{"compound": "ThV2O7·2H2O", "space_group": "P-1", "method": "r2SCAN", "unit cell volume [Å³]": 378.9, "number of formula units Z": 2}